First-principles data

D019 Co₃Mo; PBE; shear modulus μ: 137 GPa; E: 351 GPa
AgTl₃Te₂ (space group P2₁/m, monoclinic); r²SCAN+rVV10; shear modulus μ: 11 GPa; E: 28 GPa
ScUHf2N4 (space group R3m); r²SCAN; shear modulus μ: 160 GPa; E: 389 GPa
NaBF₄ (space group P3₁21, trigonal); PBE; shear modulus μ: 8.3 GPa; E: 20 GPa
TmIrPt (space group Imma); PBE; shear modulus μ: 84 GPa; E: 219 GPa
Pd4Al3Si (space group R3); r²SCAN; shear modulus μ: 74 GPa; E: 194 GPa
BeFeMo (space group Cmcm, orthorhombic); r²SCAN; shear modulus μ: 115 GPa; E: 292 GPa
BeCu₂YSi (space group I4mm, tetragonal); PBE; shear modulus μ: 64 GPa; E: 160 GPa
AuCuBaO₄ (space group C2/m, monoclinic); r²SCAN; shear modulus μ: 29 GPa; E: 76 GPa
Zn₂PdRh (space group Fm-3m, cubic); r²SCAN; shear modulus μ: 77 GPa; E: 203 GPa
Hg₃Cs₂Po₄ (space group C222, orthorhombic); r²SCAN+rVV10; shear modulus μ: 7.1 GPa; E: 19.1 GPa
Mo₅La₂O₂N₇ (space group P4/mmm, tetragonal); r²SCAN; shear modulus μ: 146 GPa; E: 369 GPa
YAgS₂ (space group R-3m, rhombohedral), non-spin-polarized; r²SCAN+rVV10; shear modulus μ: 20 GPa; E: 54 GPa
GaRh₃Gd₂ (space group R-3m, rhombohedral); r²SCAN; shear modulus μ: 49 GPa; E: 132 GPa
Li2BaBr4 (space group I-42m); r²SCAN+rVV10; shear modulus μ: 11.5 GPa; E: 29.5 GPa
Y4Cu7Be2Si7 (space group P1); PBE; shear modulus μ: 72 GPa; E: 178 GPa